{"formula": "EuLi2GeS4", "sg": "No. 121", "xc": "DFT (PBEsol)", "remark": "other calculations of this phase find no net moment", "M_tot [μB per formula unit]": 6.99}
{"formula": "AlRhU", "sg": "No. 189", "xc": "DFT (PBEsol)", "remark": "other calculations of this phase find no net moment", "magnetic moment [μB per formula unit]": 1.78}
{"formula": "SnY2", "sg": "No. 62", "xc": "r2SCAN meta-GGA", "total spin moment [μB per formula unit]": 0.00}
{"formula": "HfTiAu2", "sg": "C2/m", "xc": "HSE06 hybrid DFT", "remark": "another spin order may be lower", "net magnetic moment [μB/formula unit]": 1.62}
{"formula": "Al8Pd4FeMn", "sg": "No. 10", "xc": "DFT (PBEsol)", "remark": "another spin order may be lower", "M_tot [μB per formula unit]": 1.93}
{"formula": "Fe3Mn2Zr", "sg": "No. 160", "xc": "r2SCAN meta-GGA", "net moment per formula unit [μB]": 0.00}
{"formula": "Hf2NS", "sg": "No. 194", "xc": "r2SCAN meta-GGA", "magnetic moment [μB/formula unit]": 0.00}
{"formula": "KAgUSe3", "sg": "Cmcm", "xc": "r2SCAN+rVV10", "magnetic moment [μB/formula unit]": 2.00}
{"formula": "Mg2Gd3In", "sg": "Cmmm", "xc": "DFT (PBEsol)", "remark": "another spin order may be lower", "total magnetic moment [μB/formula unit]": 22.45}
{"formula": "YRh4Ge6", "sg": "I-42m", "xc": "r2SCAN meta-GGA", "total spin moment [μB per formula unit]": 0.00}
{"formula": "Rb2Zn2As2Br", "sg": "I4/mmm", "xc": "r2SCAN meta-GGA", "magnetic moment per formula unit [μB]": 0.00}
{"formula": "NbVGeC", "sg": "P-3m1", "xc": "r2SCAN meta-GGA", "net moment [μB/formula unit]": 0.00}